Computed values

formula & space group & system & theory & median free path of the heat carriers [nm] & thermal-conductivity-weighted median phonon group velocity [km s⁻¹] & median τ_ph (heat carriers) [ps] \\
\hline
Y3Sc2Al3O12 & Ia-3d & at 300 K & DFT-r2SCAN & 89 & 4.2 & 15 \\
ZnMgSeS & P3m1 & calculated at 300 K & DFT-r2SCAN & 110 & 2.3 & 44 \\
Eu2BN2Br & R-3m & calculated at 300 K & DFT-r2SCAN & 22 & 1.8 & 11 \\
Li3AsO4 (lithium orthoarsenate) & Pmn21 & calculated at 300 K & DFT-r2SCAN & 48 & 3.3 & 14 \\
inverse spinel cupric ferrite & Imma & calculated at 600 K & r2SCAN+U & 40 & 3.4 & 9.3 \\
monoclinic Nb6C5 & - & calculated at 600 K & DFT-r2SCAN & 48 & 2.9 & 22 \\
calcium palladium niobium oxide (Ca2PdNbO6) & P21/m & calculated at 600 K & DFT-r2SCAN & 10 & 3.3 & 2.9 \\
CrF3 & R-3c & at 300 K & r2SCAN+U & 35 & 3.7 & 8.1 \\
CoGeF6 & R-3 & calculated at 300 K & r2SCAN+U & 22 & 3.2 & 6.9 \\
cesium iron bromide (Cs3Fe2Br9) & P63/mmc & calculated at 300 K & r2SCAN+U+rVV10 & 11 & 1.3 & 7.0 \\
silver scandium aluminum selenide (Ag2ScAlSe4) & Pmn21 & calculated at 300 K & r2SCAN+rVV10 & 2.6 & 1.1 & 2.8 \\
AlCdSbTe & R3m & calculated at 300 K & r2SCAN+rVV10 & 54 & 1.9 & 30 \\
gadolinium lutetium oxide (Gd7LuO12) & I212121 & calculated at 600 K & DFT-r2SCAN & 62 & 2.6 & 20 \\
LiLa2SbO6 & P21/c & at 300 K & DFT-r2SCAN & 29 & 2.7 & 8.0 \\
L12 Fe3Ga & Pm-3m & at 600 K & DFT-r2SCAN & 5.7 & 2.8 & 1.9 \\
manganese aluminum silicide (Mn3Al9Si) & P63/mmc & calculated at 300 K & DFT-r2SCAN & 28 & 4.1 & 6.3 \\